Calculated properties

KTcBrCl6 [C2]
functional: r2SCAN+rVV10
energy separation to the next valence band of the same spin: 0.01 eV

La$_8$O$_8$Te$_3$Se [P4/mmm, tetragonal], at T = 600 K
functional: r2SCAN
κ$_{lat}$: 2.9 W m⁻¹ K⁻¹
lattice thermal conductivity without isotope scattering: 2.9 W m⁻¹ K⁻¹
lattice thermal conductivity κ$_L$ for 100 nm grains: 2.6 W m⁻¹ K⁻¹
lattice contribution to the thermal diffusivity: 1.6 mm²/s
volumetric specific heat at constant volume: 1.82 MJ/(m³ K)
anharmonic phonon linewidth as a percentage of phonon frequency (weighted by heat capacity): 4.2

Fe$_3$Ru [P$\bar{6}$m2, hexagonal], spin polarization neglected
functional: r2SCAN
formation energy: 0.59 eV atom⁻¹

film of PbI$_2$(0001) [P6$_3$mc] [4H polytype] on GaAs(110) [F$\bar{4}$3m], fit 2
functional: r2SCAN+rVV10 with HSE06 band edges
valence band lineup (film measured from the substrate): -1.46 eV
conduction band lineup (film measured from the substrate): -0.564 eV

Cu$_5$Mn$_2$O$_{10}$ [P$\bar{1}$, triclinic]
functional: r2SCAN+U
max. atomic-sphere spin moment m$_s$: 1.50 Bohr magnetons

CrVO$_4$ [C2/m, monoclinic]
functional: r2SCAN+U
highest magnetic moment on any atom: 2.32 Bohr magnetons
magnetization: 0.51 T
energy gain of the FM state over the most stable alternative spin configuration: 1 meV per magnetic atom
measured: CrVO4 (Cmcm): ordered moment 2.1 μB (for Cr, 4.2 K)

GaS(0001) [P6$_3$/mmc] covered by Ag(111) [Fm$\bar{3}$m]
functional: r2SCAN+rVV10
shortest nearest-neighbour distance across the interface: 2.71 Å
interface dipole barrier: 0.313 eV

FeV$_5$O$_{12}$ [P1, triclinic]
functional: r2SCAN+U
B$_0$: 68 GPa

Mo$_3$Fe$_2$CuN [Fd$\bar{3}$m, cubic]
functional: r2SCAN
formation energy: -0.08 eV atom⁻¹

La5Cu2Ga5 [C2/m]
functional: r2SCAN
calculated bandgap energy: 0.00 eV

CsGeICl$_2$ [Cm, monoclinic]
functional: HSE06
calculated smallest direct band-gap energy E$_g$,dir: 1.41 eV
calculated fundamental gap including spin–orbit effects: 1.37 eV
calculated spin-orbit-corrected direct band-gap energy: 1.37 eV

Li$_4$PmTm$_3$Se$_8$ [R$\bar{3}$m, rhombohedral]
functional: r2SCAN
energy spacing of the two uppermost valence bands: 0.00 eV